Computed values

[HSE06] C14H18MgO6 (P21/c, #14): theoretical smallest direct band-gap energy E_g,dir = 4.32 eV, theoretical E_g (with SOC) = 4.32 eV